First-principles data

formula & space group & functional & result \\
\hline
Ruddlesden-Popper Sr3Cr2O7 & I4/mmm & r²SCAN+U & electrons per atom (filled shells, Cr 3d) 4.0; band centre from the valence band top (filled shells, Cr 3d) -3.42 eV; electrons per atom (filled shells, O 2p) 5.1; band centre from the valence band top (filled shells, O 2p) -2.84 eV \\
C8H10Cl2O2Ru & P-1 & r²SCAN+rVV10 & electrons per atom (filled shells, O 2p) 4.5; band centre from the valence band top (filled shells, O 2p) -4.65 eV; electrons per atom (filled shells, Cl 3p) 5.5; band centre from the valence band top (filled shells, Cl 3p) -2.65 eV \\
orthorhombic Ga4Rh5V & Cmmm & r2SCAN & electrons per atom (filled shells, Ga 4p) 2.1; band centre from the Fermi level (filled shells, Ga 4p) -4.79 eV \\
cubic UGdRa2O6 & Fm-3m & r²SCAN+U & electrons per atom (filled shells, Gd 5d) 1.3; band centre from the valence band top (filled shells, Gd 5d) -3.55 eV; electrons per atom (filled shells, Gd 4f) 7.1; band centre from the valence band top (filled shells, Gd 4f) -3.05 eV; electrons per atom (filled shells, U 6d) 1.8; band centre from the valence band top (filled shells, U 6d) -3.94 eV \\
triclinic C5H6N4 & P-1 & r²SCAN+rVV10 & electrons per atom (filled shells, C 2p) 2.6; band centre from the valence band top (filled shells, C 2p) -5.48 eV; electrons per atom (filled shells, H 1s) 0.6; band centre from the valence band top (filled shells, H 1s) -6.48 eV; electrons per atom (filled shells, N 2p) 3.9; band centre from the valence band top (filled shells, N 2p) -3.81 eV \\
cubic Ta4LaO12 & Im-3m & r2SCAN & electrons per atom (filled shells, La 5d) 1.0; band centre from the Fermi level (filled shells, La 5d) -2.97 eV; electrons per atom (filled shells, La 4f) 0.2; band centre from the Fermi level (filled shells, La 4f) -1.76 eV; electrons per atom (filled shells, Ta 5d) 2.2; band centre from the Fermi level (filled shells, Ta 5d) -3.80 eV \\
tetragonal Zn8Cu4Zr & I4/mmm & r2SCAN & electrons per atom (filled shells, Zr 4d) 3.7; band centre from the Fermi level (filled shells, Zr 4d) -1.79 eV; electrons per atom (filled shells, Cu 3d) 9.8; band centre from the Fermi level (filled shells, Cu 3d) -3.37 eV; electrons per atom (filled shells, Zn 3d) 10; band centre from the Fermi level (filled shells, Zn 3d) -7.52 eV \\
Zr4C2AsS & P-6m2 & r2SCAN & electrons per atom (filled shells, As 4p) 3.8; band centre from the Fermi level (filled shells, As 4p) -2.77 eV; electrons per atom (filled shells, S 3p) 4.6; band centre from the Fermi level (filled shells, S 3p) -4.97 eV \\
monoclinic ZrPb3Na2Te6 & C2/m & r²SCAN+rVV10 & electrons per atom (filled shells, Pb 6s) 1.9; band centre from the valence band top (filled shells, Pb 6s) -7.87 eV; electrons per atom (filled shells, Pb 6p) 1.7; electrons per atom (filled shells, Zr 4d) 2.7; band centre from the valence band top (filled shells, Zr 4d) -2.72 eV; electrons per atom (filled shells, Te 5s) 1.8 \\
CsBaZnF6 & Imma & r2SCAN & electrons per atom (filled shells, F 2p) 5.7; band centre from the valence band top (filled shells, F 2p) -1.53 eV \\
tetragonal Zn2AgPd2 & P4/mbm & r2SCAN & electrons per atom (filled shells, Pd 4d) 9.6; band centre from the Fermi level (filled shells, Pd 4d) -3.06 eV; electrons per atom (filled shells, Ag 4d) 9.9; band centre from the Fermi level (filled shells, Ag 4d) -4.61 eV; electrons per atom (filled shells, Zn 3d) 10; band centre from the Fermi level (filled shells, Zn 3d) -7.38 eV \\
rhombohedral GaInZn3O6 & R3m & r2SCAN & electrons per atom (filled shells, Zn 3d) 9.9; band centre from the valence band top (filled shells, Zn 3d) -4.34 eV; electrons per atom (filled shells, In 5s) 0.5; band centre from the valence band top (filled shells, In 5s) -4.93 eV; electrons per atom (filled shells, In 5p) 0.7; band centre from the valence band top (filled shells, In 5p) -3.32 eV \\
tetragonal Hf4MgN5 & I4/m & r2SCAN & electrons per atom (filled shells, Hf 5d) 2.3; band centre from the Fermi level (filled shells, Hf 5d) -4.79 eV; electrons per atom (filled shells, N 2p) 4.3; band centre from the Fermi level (filled shells, N 2p) -5.39 eV \\
KNiPO4 & Pna21 & r²SCAN+U & electrons per atom (filled shells, K 3p) 6.0; band centre from the valence band top (filled shells, K 3p) -11.33 eV; electrons per atom (filled shells, Ni 3d) 8.2; band centre from the valence band top (filled shells, Ni 3d) -2.63 eV; electrons per atom (filled shells, P 3p) 1.1; band centre from the valence band top (filled shells, P 3p) -5.13 eV \\
monoclinic Sn2SrBa2As4 & C2/m & r²SCAN+rVV10 & electrons per atom (filled shells, Ba 5p) 6.0; band centre from the Fermi level (filled shells, Ba 5p) -14.48 eV; electrons per atom (filled shells, Sn 5s) 1.5; band centre from the Fermi level (filled shells, Sn 5s) -7.62 eV; electrons per atom (filled shells, Sn 5p) 2.4; electrons per atom (filled shells, As 4s) 1.8 \\
Sc6C2AsSe3 & C2/m & r2SCAN & electrons per atom (filled shells, As 4p) 4.1; band centre from the Fermi level (filled shells, As 4p) -3.16 eV; electrons per atom (filled shells, Se 4p) 4.8; band centre from the Fermi level (filled shells, Se 4p) -4.20 eV \\
tetragonal Zn3CuBa2Ge4 & P-4m2 & r2SCAN & electrons per atom (filled shells, Ba 5p) 6.0; band centre from the Fermi level (filled shells, Ba 5p) -13.33 eV; electrons per atom (filled shells, Cu 3d) 9.8; band centre from the Fermi level (filled shells, Cu 3d) -2.82 eV; electrons per atom (filled shells, Zn 3d) 10; band centre from the Fermi level (filled shells, Zn 3d) -7.47 eV \\
orthorhombic C10H11Cl4GaN2 & Cmc21 & r²SCAN+rVV10 & electrons per atom (filled shells, Ga 4p) 0.9; band centre from the valence band top (filled shells, Ga 4p) -2.74 eV; electrons per atom (filled shells, C 2p) 2.9; band centre from the valence band top (filled shells, C 2p) -4.36 eV; electrons per atom (filled shells, Cl 3p) 5.5; band centre from the valence band top (filled shells, Cl 3p) -1.55 eV \\
hexagonal In3ZrSc5 & P63/mcm & r2SCAN & electrons per atom (filled shells, Sc 3d) 1.8; band centre from the Fermi level (filled shells, Sc 3d) -1.31 eV; electrons per atom (filled shells, Zr 4d) 3.1; band centre from the Fermi level (filled shells, Zr 4d) -1.29 eV; electrons per atom (filled shells, In 5s) 1.2; band centre from the Fermi level (filled shells, In 5s) -5.92 eV \\
cubic SnCuFeTi & F-43m & r2SCAN & electrons per atom (filled shells, Sn 5s) 1.4; band centre from the Fermi level (filled shells, Sn 5s) -9.05 eV; electrons per atom (filled shells, Sn 5p) 3.4; band centre from the Fermi level (filled shells, Sn 5p) -4.17 eV \\
monoclinic AuPbF5 & C2/c & r²SCAN+rVV10 & electrons per atom (filled shells, F 2p) 5.5; band centre from the valence band top (filled shells, F 2p) -3.36 eV \\
CaGe3S4 & Pm & r²SCAN+rVV10 & electrons per atom (filled shells, Ge 4s) 1.8; band centre from the valence band top (filled shells, Ge 4s) -7.16 eV; electrons per atom (filled shells, Ge 4p) 2.0; electrons per atom (filled shells, S 3p) 4.7; band centre from the valence band top (filled shells, S 3p) -3.42 eV \\